Simulation summary

r²SCAN gives indium(III) fluoride [Pnma] an electron density of states mass of 0.50 m_e, an effective density of conduction states at 300 K of 9e+18 per cm³, a distance to the next conduction band of 2.24 eV, a hole mass of 3.8 m_e, a hole density of states mass of 11 m_e and an effective density of valence states at 300 K of 8.8e+20 per cm³.

r²SCAN+rVV10 gives K$_{2}$PdSTe [Imm2] a volume of 27.9 Å³ per atom.

r²SCAN predicts that Au$_{2}$GaSnSr [I$\bar{4}$m2] has a calculated band gap with spin-orbit coupling of 0.00 eV.

r²SCAN gives SrPt2GeSi [P4/nmm] a states at Fermi level with spin-orbit coupling of 0.44 per eV per atom.

the study of a defect (r²SCAN, along one configuration coordinate) predicts that $\mathrm{Ge_{As}}$ in ordered Mg$_{0.5}$Zn$_{0.5}$SiAs$_{2}$ [I$\bar{4}$] has a defect's Huang-Rhys factor of 7.1 and a room-temperature width of the acceptor's emission band of 0.26 eV.

HSE predicts that caesium metavanadate [Pbcm] has a calculated band gap of 4.71 eV. As measured, it has an optical gap of 3.4 eV (approximate absorption edge).

r²SCAN+U shifted to the HSE06 gap gives F$_{6}$InNiTl [P312] an onset of direct absorption at 1 per μm of 5.47 eV, a calculated onset above band gap of 0.38 eV, an onset of direct absorption at 10 per μm of 5.68 eV, a direct absorption at 589 nm of 0.00 per μm and an efficiency of an ideal solar cell 0.5 μm thick by direct absorption of 0.0 %.

r²SCAN gives Ca$_{2}$CuIO$_{2}$ [R$\bar{3}$m] an energy above hull of 65 meV/atom, a cohesive energy of 4.65 eV/atom, a density of 4.07 g/cm³ and a formation energy with spin-orbit coupling of -2.147 eV/atom.

r²SCAN gives AgBiIn$_{4}$S$_{8}$ [R3m] a shear modulus of 19.5 GPa, a Young's modulus of 53.3 GPa, a Poisson ratio of 0.37, a density of 5.11 g/cm³, a hydrostatic bulk modulus of 67.1 GPa and a universal anisotropy index of 1.2.

r²SCAN+rVV10 predicts that the (102) face of CaF$_{6}$Sn [P4$_{2}$/mcm] (remark: about 0.3 eV more on a face of like energy) has a surface semilocal electron affinity of 4.23 eV and a surface semilocal ionisation energy of 10.23 eV.

r²SCAN gives ordered Hf$_{0.5}$Zr$_{1.5}$O$_{3}$ [Cmm2] (species: O2) an energy given off on taking up O2 of 10.83 eV per molecule and a mass that the first step takes up as O2 of 5.8 %.

r²SCAN gives BaGa$_{2}$Y [P4/mmm] a field gradient Vzz (Ga) of -0.23 ×10²¹ V/m², a field gradient's asymmetry (Ga) of 0.00, a quadrupole coupling size (Ga) of 0.940 MHz and a highest NQR line (Ga) of 0.470 MHz.

r²SCAN+rVV10 predicts that C$_{20}$H$_{25}$NO$_{5}$ [P1] has an electrons per atom (filled shells, C 2p) of 2.7, a band centre from the valence band top (filled shells, C 2p) of -5.47 eV, an electrons per atom (filled shells, H 1s) of 0.7, a band centre from the valence band top (filled shells, H 1s) of -5.49 eV, an electrons per atom (filled shells, O 2p) of 4.3 and a band centre from the valence band top (filled shells, O 2p) of -4.46 eV.

r²SCAN with spin–orbit coupling gives tin triphosphide [R$\bar{3}$m] (remark: The undoped crystal's own electrons and holes change the coefficient by 10 μV/K or more up to 10²¹ per cm³ at 300 K, up to 10²¹ at 600 K and up to 10²¹ at 900 K, and the second set's often at heavier doping and lower temperature too. Those values hang on the overlap, and on giving electrons and holes the same relaxation time. r2SCAN can close a real gap. HSE06 gives these bands no gap) a undoped Seebeck coefficient (300 K) of 3 μV/K, a undoped Seebeck coefficient (600 K) of 6 μV/K and a undoped Seebeck coefficient (900 K) of 9 μV/K.

r²SCAN gives TiBe2 [Fd-3m] a reflectance (450 nm) of 51 %, a reflectance (550 nm) of 55 %, a reflectance (633 nm) of 56 % and a reflectance (650 nm) of 55 %.

r²SCAN with HSE06's shift gives amorphous Ge38Sb11Se51 (remark: a learned potential made the glass) a refractive index at 1550 nm of 3.409.

r²SCAN+rVV10 gives Pm-3n Nb3Sn(100) on Im-3m K(100) a work of separation of 1.09 J/m², a shortest distance across of 3.49 Å and a contact potential of 1.97 eV.

HSE gives $\mathrm{Li_{Ca}}$ in orthorhombic calcium silicon nitride (site 8c at 0.24 0.51 0.57) (remark: further charges may be stable) a transition level above valence band (0/-1) of 0.31 eV and a transition level below conduction band (0/-1) of 4.43 eV.

r²SCAN gives Al$_{4}$C$_{4}$Th [I4/m] a field gradient Vzz (Th) of 8.05 ×10²¹ V/m², a field gradient's asymmetry (Th) of 0.00, a quadrupole coupling size (Th) of 605 MHz, a highest NQR line (Th) of 182 MHz, a field gradient Vzz (Al) of 3.09 ×10²¹ V/m² and a field gradient's asymmetry (Al) of 0.51.

r²SCAN predicts that barium metavanadate [P2$_{1}$/c] has an energy above hull of 26 meV/atom, a cohesive energy of 5.98 eV/atom and a density of 4.64 g/cm³.

r²SCAN predicts that HoPdGa [Pnma] has an energy of formation of -0.96 eV per atom.

r²SCAN gives HfTi2Ni3PdAs4 [Pm] a nearest neighbours (Ni–As) of 2.32 Å, a nearest neighbours (Pd–As) of 2.47 Å, a nearest neighbours (Ti–As) of 2.48 Å and a nearest neighbours (Hf–As) of 2.66 Å.

r²SCAN gives Ba$_{2}$CuO$_{8}$P$_{2}$ [C2/m] (at 300 K) a cubic forces at classical thermal displacements percent of harmonic of 15, a four phonon percent of heat carrying phonons scattering of 17 and a tunnelling percent of conductivity of 6.

r²SCAN predicts that CrCu$_{2}$Rb$_{2}$S$_{4}$ [P4$_{2}$/mcm] has a mean spins with what they induce (Cr) of 2 μB.

LAK predicts that FeHf$_{4}$Ir$_{2}$Mn [P4/mmm] (1 + 1 superlattice) has a net moment of 0.11 μB per atom.

r²SCAN+rVV10 gives a-(SiO$_{2}$)$_{0.543}$(TiO$_{2}$)$_{0.272}$(La$_{2}$O$_{3}$)$_{0.087}$(SrO)$_{0.098}$ (remark: a learned potential made the glass) a mean Born charge (La) of 4.07 e, a mean Born charge (O) of -1.97 e, a mean Born charge (Si) of 3.42 e, a mean Born charge (Sr) of 2.60 e and a mean Born charge (Ti) of 4.11 e.

r²SCAN predicts that CaMg$_{14}$Zr [P4/mmm] has a resistivity times mean free path along worst axis of 22.5 ×10⁻¹⁶ Ω m².

r²SCAN predicts that Ge$_{3}$MoN$_{4}$ [Pmc2$_{1}$] has a density of 6.06 g/cm³, an energy above competing phases of 21 meV/atom, a cohesive energy of 4.80 eV/atom and a states at Fermi level of 0.06 per eV per atom.

HSE gives As$_{2}$CsNaPd [Cmcm] a calculated least direct gap of 1.43 eV and a calculated band gap with spin-orbit coupling of 1.35 eV.

r²SCAN predicts that $\mathrm{O_{N}}$–$\mathrm{O_{N}}$ in disilicon dinitride oxide [Cmc2$_{1}$] (remark: the host may rearrange around O_N–O_N(0)) has a transition level above valence band (+2/0) of 2.48 eV.

r²SCAN gives TmTe [I41md] an energy of formation of -1.42 eV per atom.

r²SCAN gives In$_{5}$MnRh$_{6}$ [Cmmm] a nearest neighbours (Rh–In) of 2.71 Å and a nearest neighbours (Mn–Rh) of 2.74 Å.